## In6TiHfSc4 (No. 139)
HISS results
density of states N(E) averaged over approximately EF ± 0.4 eV: 0.316 states/eV per atom
electron spin polarization in an energy window around EF: 25.04 %
largest on-site spin moment: 0.591 μ_B

## Co8Fe2WNb (No. 115), 2 + 2 superlattice
GGA-PBEsol results
density of states N(E) averaged over approximately EF ± 0.4 eV: 1.297 states/eV per atom
electron spin polarization in an energy window around EF: -50.22 %
largest on-site spin moment: 2.619 μ_B

## Ir3Ba2O9 (No. 197)
mBEEF results
density of states N(E) averaged over approximately EF ± 0.4 eV: 0.519 states/eV per atom

## WTa (No. 2)
r²SCAN results
density of states N(E) averaged over approximately EF ± 0.4 eV: 0.686 states/eV per atom

## Ni9SiSb2 (No. 123), neutral antimony on the silicon site, 48-atom cell
r²SCAN-L results
density of states N(E) averaged over approximately EF ± 0.4 eV: 0.707 states/eV per atom

## Zn2Au9Fe (No. 123)
MS-B86bl results
density of states N(E) averaged over approximately EF ± 0.4 eV: 0.445 states/eV per atom
electron spin polarization in an energy window around EF: -23.48 %
largest on-site spin moment: 3.125 μ_B

## Ca3PdAl3Ge2 (P31m), Si substituting for Ge, 1 in 6
vdW-DF-cx results
density of states N(E) averaged over approximately EF ± 0.4 eV: 0.377 states/eV per atom

## La8P3NS3 (No. 166)
GGA-PBEsol results
density of states N(E) averaged over approximately EF ± 0.4 eV: 0.612 states/eV per atom

## Y2SiGe (C2/m), 4 + 4 superlattice
GGA-PBEsol results
density of states N(E) averaged over approximately EF ± 0.4 eV: 0.516 states/eV per atom

## MoWNbS6 (No. 8)
r²SCAN+rVV10 results
density of states N(E) averaged over approximately EF ± 0.4 eV: 0.293 states/eV per atom

## Ti5Te (No. 65), neutral oxygen at an interstitial site, 36-atom cell
r²SCAN results
density of states N(E) averaged over approximately EF ± 0.4 eV: 1.095 states/eV per atom

## Mo2P3 (P-6m2), Se substituting for P (6-fold site), 1 in 21
HSE results
density of states N(E) averaged over approximately EF ± 0.4 eV: 0.219 states/eV per atom

## NbGdSe4 (No. 15)
r²SCAN results
density of states N(E) averaged over approximately EF ± 0.4 eV: 0.111 states/eV per atom
electron spin polarization in an energy window around EF: 8.16 %
largest on-site spin moment: 6.776 μ_B

## Yb9Si13Ge2 (P1), close pair
HSEsol results
density of states N(E) averaged over approximately EF ± 0.4 eV: 0.376 states/eV per atom

## ZrTiN (C2/m), neutral N interstitial, 36-atom cell
HSE03 results
density of states N(E) averaged over approximately EF ± 0.4 eV: 0.460 states/eV per atom

## SrAu2P (I-4m2), Te substituting for P, 1 in 9
LDA results
density of states N(E) averaged over approximately EF ± 0.4 eV: 0.347 states/eV per atom

## θ-MnN (I4/mmm), Cd substituting for Mn, 1 in 16
GGA-PBEsol results
density of states N(E) averaged over approximately EF ± 0.4 eV: 0.484 states/eV per atom
electron spin polarization in an energy window around EF: 4.76 %
net magnetic moment of the simulation cell (spin only): 4.553 μ_B
largest on-site spin moment: 2.879 μ_B

## CaCoGe (Pnma), at 6 GPa
HISS results
density of states N(E) averaged over approximately EF ± 0.4 eV: 0.394 states/eV per atom
VRH shear modulus G: 56.59 GPa
VRH Young's modulus: 146.5 GPa
enthalpy difference with respect to the P4/nmm structure: 157.1 meV atom⁻¹
Poisson's ratio (Voigt–Reuss–Hill average): 0.294
longitudinal sound speed in the polycrystalline material: 5.716 km/s

## Ba2CuAgF12 (C2/m)
LDA results
density of states N(E) averaged over approximately EF ± 0.4 eV: 0.517 states/eV per atom

## Sn3Cd5Se8 (No. 166), +3% biaxial strain in the (0001) plane
LDA (VWN) results
density of states N(E) averaged over approximately EF ± 0.4 eV: 0.162 states/eV per atom

## Fe2Pd3Zn (P4/mmm)
r²SCAN results
density of states N(E) averaged over approximately EF ± 0.4 eV: 0.537 states/eV per atom
electron spin polarization in an energy window around EF: -59.99 %
largest on-site spin moment: 3.320 μ_B

## Pt7Mg (No. 225), platinum-site copper (next to 12 Pt), 1 in 28
r²SCAN+SOC results
density of states N(E) averaged over approximately EF ± 0.4 eV: 0.911 states/eV per atom

## W3Se4 (P63/m)
HSE results
remark: doubtful: the average over energy may be far from the value at the Fermi level itself, and can even change the other way
density of states N(E) averaged over approximately EF ± 0.4 eV: 0.420 states/eV per atom

## Co4ZrP2 (No. 136), neutral missing zirconium atom, 28-atom cell
r²SCAN results
density of states N(E) averaged over approximately EF ± 0.4 eV: 0.824 states/eV per atom
electron spin polarization in an energy window around EF: -27.68 %
net magnetic moment of the simulation cell (spin only): 15.38 μ_B
largest on-site spin moment: 1.111 μ_B

## NbNiSi2 (P4/nmm)
HSE results
density of states N(E) averaged over approximately EF ± 0.4 eV: 0.253 states/eV per atom
electron spin polarization in an energy window around EF: -24.78 %
largest on-site spin moment: 0.546 μ_B

## Al3AgSc4 (No. 47), neutral silver on the aluminum site (site 1 of 2), 32-atom cell
HSE12s results
density of states N(E) averaged over approximately EF ± 0.4 eV: 0.515 states/eV per atom

## Zr4S4Se3Te (No. 156)
r²SCAN+rVV10 results
density of states N(E) averaged over approximately EF ± 0.4 eV: 0.219 states/eV per atom

## α-YC2
optB88-vdW results
density of states N(E) averaged over approximately EF ± 0.4 eV: 0.268 states/eV per atom

## Pb3SnIn2Fe6 (No. 44), at 9 GPa
GGA-PBEsol results
remark: not the ground state
density of states N(E) averaged over approximately EF ± 0.4 eV: 0.699 states/eV per atom
electron spin polarization in an energy window around EF: -43.04 %
largest on-site spin moment: 1.784 μ_B

## Cu2Pd3AgTa2 (No. 139)
N12 results
density of states N(E) averaged over approximately EF ± 0.4 eV: 0.539 states/eV per atom

## Al2Zn2Y (No. 139)
vdW-DF3-opt2 results
density of states N(E) averaged over approximately EF ± 0.4 eV: 0.286 states/eV per atom

## BiIn2Pd8 (No. 123), neutral bismuth on the palladium site (site 1 of 3), 33-atom cell
GGA-PBEsol results
density of states N(E) averaged over approximately EF ± 0.4 eV: 0.307 states/eV per atom